Computed values

## zinc-blende BSb
HSE06+D3 results
unit cell volume (Z = 4): 137.8 Å³
volume per atom: 17.23 Å³